Simulation summary

Compound; Symmetry; Functional; Refractive index for 589 nm light polarised parallel to the a-axis; RI at 589 nm (along b); Refractive index n_c at 589 nm
orthorhombic La₄Co₃O₉; Pnma, #62; r2SCAN+U shifted to the HSE06 gap; 2.15; 2.19; 2.19